DFT results

BeLaRbSe₃ [Cmcm] | r2SCAN+rVV10 | energy above the convex hull: 81 meV per atom | cohesion energy: 4.47 eV/atom | ρ_calc: 4.40 g/cm³
HfFeNaS₃ [P1̄] | DFT-r2SCAN | energy above the convex hull: 41 meV per atom | cohesion energy: 4.86 eV/atom | ρ_calc: 4.90 g/cm³ | heat of formation with spin-orbit effects included: -1.360 eV/atom
In₂Te₃ [P2₁/c] | r2SCAN+rVV10 | energy above the convex hull: 24 meV per atom | cohesion energy: 2.96 eV/atom | ρ_calc: 5.56 g/cm³ | heat of formation with spin-orbit effects included: -0.392 eV/atom [measured: In2Te3 (F-43m): cohesive energy = 2.72 eV per atom (heats of formation), density = 5.8 g/cm³, formation enthalpy = -47 kcal/mol (298 K)]
Ba₄SbAsBr₂ [P2/m] | r2SCAN+rVV10 | energy above the convex hull: 23 meV per atom | cohesion energy: 4.05 eV/atom | ρ_calc: 4.71 g/cm³ | heat of formation with spin-orbit effects included: -1.834 eV/atom
GaS₂ [P1̄] | r2SCAN+rVV10 | energy above the convex hull: 118 meV per atom | cohesion energy: 3.62 eV/atom | ρ_calc: 3.34 g/cm³
Tl₃POS₃ [P6₃] | r2SCAN+rVV10 | energy above the convex hull: 38 meV per atom | cohesion energy: 3.61 eV/atom | ρ_calc: 5.95 g/cm³ | heat of formation with spin-orbit effects included: -0.717 eV/atom
Na2CdBr2Cl2 [Cmmm] | r2SCAN+rVV10 | energy above the convex hull: 10 meV per atom | cohesion energy: 2.98 eV/atom | ρ_calc: 3.59 g/cm³
MnCuRbS₂ [I4̄m2] | DFT-r2SCAN | energy above the convex hull: 0.0 meV per atom | cohesion energy: 3.80 eV/atom | ρ_calc: 4.15 g/cm³
Ge₂VO₆ [C2/c] | r2SCAN+U | energy above the convex hull: 97 meV per atom | ρ_calc: 4.28 g/cm³
USr₂NaF₈ [I4/mmm] | r2SCAN+U | energy above the convex hull: 17 meV per atom | ρ_calc: 5.19 g/cm³
Sc₂CaSe₄ [Fd3̄m] | r2SCAN+rVV10 | energy above the convex hull: 105 meV per atom | cohesion energy: 5.04 eV/atom | ρ_calc: 3.90 g/cm³
Sr₂P [Cmce] | r2SCAN+rVV10 | energy above the convex hull: 79 meV per atom | cohesion energy: 3.48 eV/atom | ρ_calc: 2.69 g/cm³